Compound & Space group & Theory & Result \\
\hline
Sn$_{2}$P$_{2}$O$_{7}$ & C2/c & r²SCAN+rVV10 & exfoliation energy per unit area 17.4 meV/Å²; E$_{exf}$ 44 meV atom⁻¹; single-layer ionization energy (IE) 6.32 eV \\
PaSiBr & R-3m & r²SCAN+rVV10 & exfoliation energy per unit area 15.5 meV/Å²; E$_{exf}$ 36 meV atom⁻¹; density of states D(E$_{F}$) of the free-standing layer 0.49 per eV per atom; work function of the layer 4.05 eV; net moment μ$_{net}$ of the free-standing layer 1.07 μB per formula unit \\
Au$_{2}$O(SeO$_{3}$)$_{2}$ & Pba2 & r²SCAN+rVV10 & exfoliation energy per unit area 31.3 meV/Å²; E$_{exf}$ 112 meV atom⁻¹; vacuum potential jump across the isolated layer 1.79 eV; out-of-plane distance between a layer's outermost nuclei 2.63 Å; bulk interlayer spacing 3.98 Å \\
Ta2NiS4 & P-3m1 & r²SCAN+rVV10 & exfoliation energy per unit area 25.1 meV/Å² \\